Simulation summary

[HSE06 hybrid DFT] Ni2PdMoGe2 (P4mm, no. 99): theoretical E_gap = 0.00 eV
[r2SCAN meta-GGA] Al2Zr2Hf3Si2 (P21/c, no. 14): theoretical E_gap = 0.00 eV
[HSE06 hybrid DFT] AgC4O2Br2 (P21/c): theoretical E_gap = 4.01 eV
[r2SCAN meta-GGA] BiLi3S3 (P-31m, no. 162): theoretical E_gap = 2.45 eV
[HSE06 hybrid DFT] Mo4K5O14F (C2/c, no. 15): theoretical E_gap = 5.27 eV
[HSE06 hybrid DFT] Y4MgSe7 (Cm): theoretical E_gap = 1.37 eV
[r2SCAN meta-GGA] AuRuTa2 (Pmm2, no. 25): theoretical E_gap = 0.00 eV
[r2SCAN+rVV10] C6H5IO (P212121, no. 19): theoretical E_gap = 3.72 eV
[HISS+SOC] Ir4PdV (C2/m, no. 12): theoretical E_gap = 0.00 eV
[HSE06 hybrid DFT] Hf0.35Zr0.65Se3 (P21/m, no. 11), randomly substituted solid solution: theoretical E_gap = 1.02 eV
[DFT (PBEsol)] WS3 (Pm-3m, no. 221), uniaxial [111] strain of +1%, laterally clamped: theoretical E_gap = 0.00 eV
[r2SCANh+SOC] Pb3Sn2S3Se2 (R3m): theoretical E_gap = 0.16 eV